Computed values

According to a calculation of effective masses (r²SCAN on HSE06's structure, without spin-orbit coupling), KN3Si2 (No. 36) has a mean hole mass in r2SCAN of 1.04 mₑ, a density-of-states mass of the electrons of 1.22 mₑ, an electron mass in the lightest direction of 0.45 mₑ, an electron mass in the heaviest direction of 0.98 mₑ, an electrons' distance to the next band at their edge of 1.66 eV and a density-of-states mass of the holes of 1.24 mₑ. At the a calculation of effective masses (r²SCAN on HSE06's structure, without spin-orbit coupling) level, RbTlH2S2 (Pm) shows a mean hole mass in r2SCAN of 0.52 mₑ, a density-of-states mass of the electrons of 0.62 mₑ, an electron mass in the lightest direction of 0.32 mₑ, an electron mass in the heaviest direction of 1.85 mₑ, an electrons' distance to the next band at their edge of 1.11 eV and a density-of-states mass of the holes of 0.52 mₑ.